At the SevenNet-0 (machine-learned potential) level, the Y-Zr-Zn compound YZrZn2 in P4/mmm shows a conventional cell volume of 83.18 Å³ and a number of atoms in the cell of 4.
At the HSE06 level, CsInSe2 (cesium indium selenide) in C2/c (remark: doubtful: it relaxed to a cell whose proportions differ from the given one's by over 8%) shows a conventional cell volume (Z = 4) of 641.9 Å³.
At the r2SCAN level, NaAuTe in Cmme shows a conventional cell volume of 371.2 Å³, a number of atoms in the cell of 12 and a volume per atom of 30.93 Å³.
According to MACE-MPA-0 (machine-learned potential), Sc4InN5 (scandium indium nitride) in C2/m has a conventional cell volume of 234.5 Å³ and a number of atoms in the cell of 20.
At the revTPSS level, Th3P4-type Nd3Te4 shows a conventional cell volume (Z = 4) of 847.0 Å³.
At the r2SCAN level, the Zr-Nb-Cd-Al compound Zr3NbCdAl2 in Pmmm shows a conventional cell volume of 272.6 Å³, a number of formula units Z of 2 and a volume per atom of 19.47 Å³.
According to SCAN, La3As2Bi in P-3m1 has a conventional cell volume of 189.9 Å³ and a number of atoms in the cell of 6.
At the r2SCAN+D3(BJ) level, Ti4S5Te3 in Pm shows a conventional cell volume of 267.5 Å³, a number of atoms in the cell of 12 and a volume per atom of 22.29 Å³.
At the HSE06 level, In2Ga2PSb3 in P3m1 shows a conventional cell volume of 237.7 Å³ and a number of formula units Z of 1.
At the PET-MAD-S 1.6+D3(BJ) (machine-learned potential) level, MgCd4ZnTe6 (magnesium cadmium zinc telluride) in Cm shows a conventional cell volume (Z = 2) of 794.0 Å³.
According to LDA, Pb2CGe in P6_3mc has a conventional cell volume (Z = 2) of 195.1 Å³.
According to r2SCAN+rVV10, La6BiSe4 (lanthanum bismuth selenide) in Cmcm has a conventional cell volume (Z = 4) of 1343 Å³ and a volume per atom of 30.53 Å³.
According to PBEsol, the Dy-Sc compound DySc4 in I4/mmm has a conventional cell volume (10 atoms) of 244.9 Å³.
At the PBEsol level, the Pt-Fe-Ni compound PtFe4Ni3 in C2 shows a conventional cell volume (Z = 2) of 184.2 Å³.
At the r2SCAN+D3 level, NaCl-type UN shows a conventional cell volume (Z = 4) of 116.9 Å³.
At the r2SCAN+U level, Na2CrO3 (sodium chromium oxide) in C2/m shows a conventional cell volume (24 atoms) of 251.3 Å³ and a volume per atom of 10.47 Å³.
According to PBEsol, Mg6S5Se in C2/m has a conventional cell volume (Z = 2) of 427.7 Å³ and a volume per atom of 17.82 Å³.
According to r2SCAN+rVV10, the Cs-Pd-Bi compound CsPd2Bi2 in C2/m has a conventional cell volume of 305.8 Å³ and a number of formula units Z of 2.
According to r2SCAN, CaMg11Pd in C2/m has a conventional cell volume (Z = 2) of 592.0 Å³.
According to PBE, the Pd-Au-Sn compound Pd5AuSn2 in Amm2 has a conventional cell volume (Z = 2) of 275.3 Å³ and a volume per atom of 17.21 Å³.
At the LDA level, SbTaC2 in P63mc shows a conventional cell volume of 139.4 Å³ and a number of formula units Z of 2.
According to r2SCAN+U, BaMn2O(AsO4)2 in C2 has a conventional cell volume (Z = 2) of 407.7 Å³ and a volume per atom of 14.56 Å³.
At the r2SCAN level, Fe2Pt3Si (iron platinum silicide) in C2/m shows a conventional cell volume of 168.5 Å³ and a number of formula units Z of 2.
According to r2SCAN, the Ag-Rh-Co-Al compound Ag5RhCo6Al4 in Fmm2 (remark: doubtful: it relaxed to a cell whose proportions differ from the given one's by over 8%) has a conventional cell volume (64 atoms) of 886.2 Å³.
According to LDA, the W-Pd-Au compound WPd2Au2 in Cm has a conventional cell volume of 152.4 Å³, a number of atoms in the cell of 10 and a volume per atom of 15.24 Å³.
At the PBEsol level, LaB6 (lanthanum boride) in Pm-3m shows a conventional cell volume of 70.54 Å³ and a number of atoms in the cell of 7.
According to PET-MAD-S 1.6 (machine-learned potential), In2AlGa3As6 in C2 has a conventional cell volume of 590.9 Å³, a number of atoms in the cell of 24 and a volume per atom of 24.62 Å³.
At the r2SCAN level, GaAl2NAs2 in Cm shows a conventional cell volume (Z = 2) of 225.1 Å³ and a volume per atom of 18.76 Å³.
According to r2SCAN, Nb2HfO6 in P42/mnm has a conventional cell volume of 217.1 Å³ and a number of atoms in the cell of 18.
According to PBEsol, Ca2BiSbO7 in Imma has a conventional cell volume (44 atoms) of 592.8 Å³.
According to PET-MAD-S 1.6 (machine-learned potential), CuPt4Al5 in P4/m (remark: doubtful: it relaxed to a cell whose proportions differ from the given one's by over 8%) has a conventional cell volume of 142.0 Å³ and a number of formula units Z of 1.
At the r2SCAN level, the La-Co compound La3Co in Pnma shows a conventional cell volume of 479.0 Å³ and a number of formula units Z of 4.